Calculated properties

Formula & Space group & Case & Method & Remark & Result \\
\hline
SrCu7O12 & Im-3 & Ni substituting for Cu (4-fold site), 1 in 14 & r²SCAN+rVV10 & doubtful: it includes the strain energy of another functional's geometry & substitution energy -0.73 eV \\
Ag$_2$Sc$_3$ & I4/mmm & - & PET-OMat-S (machine-learned potential) & - & compression modulus 67 GPa \\